[PBEsol] alpha-LiMgP: conventional cell volume = 212.6 Å³, number of atoms in the cell = 12
[PBEsol] nickel metavanadate [C2/c]: cell volume (Z = 4) = 457.4 Å³
[MACE-MPA-0 (machine-learned potential)] intermetallic CoPtNi2 [Pmmm]: volume of the unit cell = 49.24 Å³, number of formula units Z = 1, volume per atom = 12.31 Å³
[r²SCAN] Cd6SSeTe4 [P3m1]: unit cell volume (12 atoms) = 389.0 Å³
[r2SCAN+D4] hexagonal Li3Sb [P63/mmc]: cell volume V (8 atoms) = 148.2 Å³
[MEAM (force field)] SiC3 [R3m]: unit-cell volume (hexagonal axes) = 86.70 Å³, number of atoms in the cell = 12
[PET-MAD-S 1.6 (machine-learned potential)] ordered CsPbCl1.5Br1.5 [Amm2]: conventional cell volume (20 atoms) = 755.4 Å³
[r²SCAN] YMgIn2 [P4/mmm]: unit cell volume = 95.84 Å³, number of atoms in the cell = 4